DFT results

compound; space group; case; method; density of states within about 0.4 eV of the Fermi level [states/eV per atom]
LaMg2Pd; Cmcm; -; PBEsol+SOC; 0.580
C5Hf2Nb2Ti; R3m; tungsten dopant on a titanium site, 1 out of 4; r2SCAN+SOC; 0.279
N2TiW; P3m1; neutral titanium vacancy (site 2 of 2), periodic cell with 32 atoms; HSE06 hybrid DFT; 0.344
NbTa2W8; C2/m; -; SOGGA11; 0.433